DFT results

When Ag1 Au1 In4 Ni2 (P2/m) is calculated with r2SCAN+rVV10, the mean density of states in a window of roughly ±0.2 eV centred on E_F is 0.390 states/eV per atom.